We ran DFT-PBEsol on ZrCd2 in Fddd (remark: without LO-TO splitting) and found that its highest-frequency Γ mode without LO–TO splitting is 166 1/cm.